Computed values

r2SCAN run on Rb2SnF4 (Pnma) finished: bulk modulus K = 19 GPa
r2SCAN run on Sr2MgPt4Sn3 (P-4m2) finished: calculated SOC-corrected band gap = 0.00 eV
r2SCAN run on Li2CaUSe4 (P2/m) finished: ΔE_hull = 17 meV atom⁻¹, energy of cohesion = 4.31 eV atom⁻¹, ρ = 5.29 g/cm3
r2SCAN run on SrGa4O7 (C2/c), evaluated at temperature T = 600 K finished: κ_lat = 2.6 W/(m·K), isotope-pure lattice thermal conductivity (LTC) = 2.6 W/(m·K), lattice contribution to the thermal conductivity with 100 nm grains = 2.2 W/(m·K), phononic thermal diffusivity = 0.96 mm²/s, volumetric heat capacity at constant volume = 2.67 MJ/(m³ K), heat-capacity-weighted anharmonic phonon linewidth as a percentage of frequency = 3.9
r2SCAN run on BaIrCu2 (R-3m) finished: calculated SOC-corrected band gap = 0.00 eV
r2SCAN run on LuOs2Si2 (I4/mmm) finished: minimum osmium–silicon bond distance d_min = 2.37 Å, minimum lutetium–osmium bond distance d_min = 3.15 Å
r2SCAN run on Ti3MoN4 (Pm-3m), neutral Mo vacancy, Mo-rich (remark: Another defect let the crystal relax to a form that is 8 meV per atom lower, so the crystal may be unstable, though in a metal so small a gain may come from the sampling of k-points) finished: unrelaxed formation energy E_f = -0.16 eV, ΔM_tot = 0.0 Bohr magnetons
r²SCAN+rVV10 run on monolayer WSSe (S side down) supported on Ir(110) finished: unrelaxed work of separation W_sep = 2.000 J m⁻², interlayer spacing at the contact = 2.162 Å, contact work function = 4.842 eV
r²SCAN+U+rVV10 run on CrBr2F2 (Cmmm) finished: spacing between the uppermost valence band and the next one of like spin = 0.00 eV
r2SCAN run on pseudobrookite Sc2TiO5, (001) in-plane biaxial strain of +1.6% finished: V/N = 13 Å³/atom
r2SCAN run on ScTi2W (P4/mmm) finished: DOS at EF = 0.89 per eV per atom
HSE06 run on Y6As2TeS3 (C2/m) finished: calculated band gap Eg = 0.0 eV
PET-OMat-S (machine-learned potential) run on Zn3S2Te (I-4m2), -1.5% uniaxial strain along [001], other dimensions held finished: strain energy per atom = 1.249 meV atom⁻¹, uniaxial stress (tension positive) = -1.148 GPa
r²SCAN+SOC run on La2IrRh2Hg (C2/m) (remark: doubtful: it includes the strain energy of another functional's geometry) finished: E_form = -0.6 eV atom⁻¹
HSE06 run on TlBr2F (C2/m) finished: calculated direct band gap = 2.73 eV, calculated SOC-corrected band gap = 2.52 eV, calculated smallest same-k valence-to-conduction gap with SOC = 2.68 eV
r²SCAN with HSE06 band edges run on monoclinic Sr2SiO4, Cl replacing O (Cl(O)), 4e site (0.29, 0.0, 0.57) finished: number of unpaired spins in charge state +1 = 0.00, number of unpaired spins in charge state 0 = 1, number of unpaired spins in charge state -1 = 0.00